First-principles data

Task: estimate the DFT (PBEsol) result for V10NbW [P2/m].
Answer: calculated band-gap energy 0.00 eV

Task: estimate the hybrid DFT (HSE06) result for InGa2Al3Sb6 [P3m1] (at 4 GPa).
Answer: lattice parameter a 4.302 Å, c lattice constant 21.13 Å, density 5.225 g/cc, mean NN distance 2.621 Å, shortest Al–neighbor distance in the first coordination shell 2.604 Å and longest center-to-vertex distance in the Al coordination polyhedron 2.626 Å